Simulation summary

crystal	space group	case	method	remark	result
diamond-cubic germanium	-	defect pair of interstitial O and substitutional N	HSE06 hybrid DFT	-	total magnetization for charge state q = +1 0 μ_B; total magnetization for charge state q = 0 1 μ_B; total magnetization for charge state q = -1 0 μ_B
beta-Ga2O3	C2/m	N on O's site next to interstitial Ga	HSE06 hybrid DFT	N_O–Ga_i(+4) may not be converged	total magnetization for charge state q = +4 0 μ_B
monoclinic hafnium(IV) oxide	-	defect pair of a W atom occupying a Hf lattice site and a Sr atom occupying a Hf lattice site	HSE06 hybrid DFT	another spin is within 0.1 eV	total magnetization for charge state q = -3 3 μ_B
zinc-blende Si0.5Ge0.5	-	defect pair of interstitial H and a C atom occupying a Si lattice site, ordered alloy phase	HSE06 hybrid DFT	C_Si–H_i(-1) can rearrange into a lower defect; C_Si–H_i can rearrange into a lower defect	total magnetization for charge state q = -1 0 μ_B
InGaZnO4	P2/m	Al on Ga's site next to F on O's site, an ordered alloy	HSE06 hybrid DFT	-	total magnetization for charge state q = +1 0 μ_B